First-principles data

ScTi2 (space group Pmmn, No. 59) was studied in DFT-r2SCAN, where its nearest neighbours (Ti–Ti) equals 2.89 Å and its nearest neighbours (Sc–Ti) equals 2.99 Å.
K3AgF4 (space group I4/mmm, No. 139) was studied in DFT-r2SCAN, where its nearest neighbours (Ag–F) equals 2.39 Å and its nearest neighbours (K–F) equals 2.58 Å.
BaMg2RhIn (space group P4/mmm) was studied in DFT-r2SCAN, where its nearest neighbours (Mg–Rh) equals 2.55 Å, its nearest neighbours (Rh–In) equals 2.59 Å and its nearest neighbours (Ba–In) equals 3.61 Å.
Ca2VH6 (space group Fm-3m) was studied in DFT-r2SCAN, where its nearest neighbours (V–H) equals 1.79 Å and its nearest neighbours (Ca–H) equals 2.58 Å.
Within DFT-r2SCAN, CsNdP4O12 (space group P21/c, No. 14) is found to have a nearest neighbours (P–O) of 1.48 Å, a nearest neighbours (Nd–O) of 2.39 Å and a nearest neighbours (Cs–O) of 3.08 Å.
Zr8O3N (space group C2/m) was studied in DFT-r2SCAN, where its nearest neighbours (Zr–N) equals 2.28 Å and its nearest neighbours (Zr–O) equals 2.31 Å.
Within DFT-r2SCAN, CrPt5 (space group P-62m, No. 189) is found to have a nearest neighbours (Pt–Pt) of 2.74 Å and a nearest neighbours (Cr–Pt) of 2.75 Å.
Within r2SCAN+rVV10, CeEuTe6 (space group Amm2) is found to have a nearest neighbours (Te–Te) of 3.09 Å, a nearest neighbours (Ce–Te) of 3.21 Å and a nearest neighbours (Eu–Te) of 3.22 Å.
Within DFT-r2SCAN, Mg2Pt3Si5 (space group Cmc21, No. 36) is found to have a nearest neighbours (Pt–Si) of 2.40 Å, a nearest neighbours (Mg–Pt) of 2.64 Å and a nearest neighbours (Mg–Si) of 2.76 Å.
Within r2SCAN+rVV10, K5Eu3Cl12 (space group P-62m, No. 189) is found to have a nearest neighbours (Eu–Cl) of 2.77 Å and a nearest neighbours (K–Cl) of 3.06 Å.
Tl2SmHoS4 (space group P2/m, No. 10) was studied in r2SCAN+rVV10, where its nearest neighbours (Ho–S) equals 2.74 Å, its nearest neighbours (Sm–S) equals 2.79 Å and its nearest neighbours (Tl–S) equals 3.19 Å.
Within r2SCAN+rVV10, BaSnOTe (space group Pnma) is found to have a nearest neighbours (Sn–O) of 2.00 Å, a nearest neighbours (Ba–O) of 2.62 Å and a nearest neighbours (Sn–Te) of 3.12 Å.